First-principles data

We ran PBEsol+DMFT on Al3CuCo3Ru (P4mm) and found that its electronic specific-heat coefficient γ is 84.72 mJ/(mol K²). We ran PBEsol+DMFT on NiAl6 (P-1) and found that its electronic specific-heat coefficient γ is 5.803 mJ/(mol K²). When AgTi2 (I4/mmm) is calculated with PBEsol+DMFT, the electronic specific-heat coefficient γ is 5.220 mJ/(mol K²). When L21 AlPd2Zr is calculated with PBEsol+DMFT, the electronic specific-heat coefficient γ is 6.256 mJ/(mol K²).